AsSe$_4$Y$_5$ (Immm, no. 71) | r2SCAN | wavelength of the dip in reflectivity 510 nm | reflectivity at the dip wavelength 9 %